[r²SCAN+rVV10] Co3Al in Pm-3m: cell volume (4 atoms) = 45.68 Å³, volume per atom = 11.42 Å³
[vdW-DF2] orthorhombic InPt₂Y₂ in Immm (remark: doubtful: it relaxed to a cell whose proportions differ from the given one's by over 8%): cell volume (10 atoms) = 243.1 Å³, volume per atom = 24.31 Å³
[TM] TlPtAsO6 in P312: cell volume (9 atoms) = 106.5 Å³
[r²SCAN] orthorhombic AgGd₂O₄ in Cmce: cell volume (Z = 4) = 394.8 Å³
[r²SCAN] Rh3PdIn4 in R-3m: cell volume (hexagonal axes) = 400.8 Å³, number of atoms in the cell = 24
[r²SCAN] tetragonal AlCoFe₆ in P4/mmm: cell volume (Z = 1) = 94.80 Å³
[r²SCAN] Ni5Pt3Sn8 in C2/m: cell volume (Z = 2) = 586.7 Å³
[r²SCAN] orthorhombic Hg₂Cd₃S₄Te in Imm2: cell volume = 549.5 Å³, number of atoms in the cell = 20, volume per atom = 27.48 Å³
[r²SCAN+U] orthorhombic PdNiF₄ in Cmmm: cell volume = 151.0 Å³, number of atoms in the cell = 12
[r²SCAN] orthorhombic UAuTe in Pnma: cell volume = 329.5 Å³, number of atoms in the cell = 12, volume per atom = 27.46 Å³
[r²SCAN+rVV10] rhombohedral ordered Sn₀.₅Ge₁.₅O₃ in R3: cell volume (hexagonal axes, 30 atoms) = 424.5 Å³
[GGA-PBEsol] orthorhombic HgCd₂SeTe₂ in Imm2: cell volume = 388.2 Å³, number of atoms in the cell = 12